Simulation summary

MgAg$_8$Al$_2$ in C2/m, monoclinic | DFT (r2SCAN) | cell volume 370.9 Å³ | number of formula units Z 2 | volume per atom 16.86 Å³
Zr$_2$Rh$_4$AlSb in R-3m, rhombohedral | rVV10 | volume of the conventional unit cell (hexagonal axes, Z = 3) 412.1 Å³ | volume per atom 17.17 Å³
Hf2AsTe2 in C2/m | r²SCAN+D3(BJ) | unit-cell volume (10 atoms) 257.0 Å³
K$_3$Sb in P6$_3$/mmc, hexagonal | DFT-PBEsol | volume of the conventional unit cell (8 atoms) 335.4 Å³ | volume per atom 41.93 Å³
Cs$_2$InCl$_5$ in Cmcm, orthorhombic | r²SCAN+rVV10 | unit cell volume (Z = 4) 1096 Å³
Ba$_2$CuSi$_2$O$_7$ in P-42$_1$m, tetragonal | DFT (r2SCAN) | unit cell volume 366.5 Å³ | number of formula units Z 2
In$_2$B$_3$Se$_3$ in P-1, triclinic | DFT (r2SCAN) | unit cell volume 1033 Å³ | number of formula units Z 4 | volume per atom 32.27 Å³
MoP in P-6m2, hexagonal | vdW-DF-cx | unit cell volume (Z = 1) 28.81 Å³
La$_2$CrNiO$_6$ in R-3, rhombohedral | PBE+U | cell volume V (hexagonal axes) 361.8 Å³ | number of atoms in the cell 30 | volume per atom 12.06 Å³
Pd$_6$Ge$_2$S in P-62m, hexagonal | DFT (r2SCAN) | conventional cell volume (Z = 1) 134.7 Å³
LiMgAu2Sn2 in P-4m2 | DFT-PBEsol | cell volume V 129.0 Å³ | number of atoms in the cell 6 | volume per atom 21.50 Å³
AgCo$_2$SeCl$_3$ in P-4m2, tetragonal | DFT (r2SCAN) | cell volume 162.7 Å³ | number of atoms in the cell 7 | volume per atom 23.24 Å³